Calculated properties

In₃MgLa (No. 119)
functional: DFT (r2SCAN)
abs(CQ) for Mg: 4.99 MHz
frequency of the uppermost Mg NQR line: 1.50 MHz

Al₄GaAs₅ (No. 119)
functional: DFT (r2SCAN)
hole effective mass mh* harmonically averaged over directions: 0.241 mₑ